At the r2SCAN level, Ni5PdGa2 (Pbam) shows a formation energy relative to the convex hull of 47 meV per atom, a cohesive energy Ec of 4.41 eV atom⁻¹, a N(EF) of 0.55 per eV per atom, a Sommerfeld constant without mass enhancement of 10.24 mJ/(mol K²) and a D_calc of 9.54 g/cm3.